Computed values

Within PBEsol, BiScS3 (space group P-1) (ordered, space group P-1, 58% unlike pairs) is found to have a relative energy E_rel (reference: P21/m ordering) of 16.48 meV/atom.